DFT results

We ran WC on cubic Sc$_{2}$PdIn (F$\bar{4}$3m, #216) and found that its volume of the unit cell (16 atoms) is 302.6 Å³.
We ran SevenNet-l3i5 (machine-learned potential) on tetragonal SrPd$_{2}$Si$_{2}$ (I4/mmm, #139) and found that its volume of the unit cell (10 atoms) is 188.0 Å³ and its volume per atom is 18.80 Å³.
When LiCaAlF6 (P-31c) is calculated with PBE, the volume of the unit cell (18 atoms) is 218.1 Å³.
When tetragonal Be$_{2}$CuAlTe$_{4}$ (I$\bar{4}$2m, #121) is calculated with r2SCAN, the volume of the unit cell (16 atoms) is 400.1 Å³.